First-principles data

## stannite copper zinc tin selenide
r2SCAN results
interband ε2 at 0.5 eV: 3.8
interband ε2 at 0.75 eV: 3.8
interband ε2 at 1 eV: 4.9
interband ε2 at 1.25 eV: 7.1
interband ε2 at 1.5 eV: 6.4
interband ε2 at 2 eV: 3.7

## TlFeCl4 in P2_1/m
r2SCAN+U+rVV10 results
valence-band separation Ev1 − Ev2 within the VBM spin channel: 0.00 eV

## NaCrF4 in P2_1/c
r2SCAN+U and HSE06 results
static εr: 5.5

## NH4I3 in Pnma
r2SCAN+rVV10 results
volume: 20.9 A^3/atom

## niobium(IV) diphosphate (NbP2O7) in P2_1
r2SCAN results
K/μ: 1.96
longitudinal acoustic velocity: 5.76 km/s
transverse wave speed cT: 3.18 km/s
average acoustic velocity: 3.54 km/s
Debye temperature (ΘD): 436 K
κ_min: 1.2 W/(m·K)

## Gd2TiO5 in Pnma
HSE06 results
computed lowest direct bandgap: 4.82 eV

## rhombohedral diantimony tritelluride in R-3m, W_i defect, in the growth regime where the defect forms most readily
r2SCAN+rVV10 with HSE06 band edges results
remark: further charges may be stable
E_f(q = +4, EF = E_VBM): 2.93 eV
E_f(q = +3, EF = E_VBM): 2.81 eV
E_f(q = +2, EF = E_VBM): 2.63 eV

## C12H8CdN2O3S2 in P-1
r2SCAN+rVV10 results
m*_DOS (electrons): 4.6 m0
300 K effective density of conduction-band states NC: 2.5e+20 cm⁻³
energy of the next conduction band above the lowest one: 0.07 eV
mh: 14 m0
valence band DOS mass: 11 m0
effective density of states for holes at T = 300 K: 8.8e+20 cm⁻³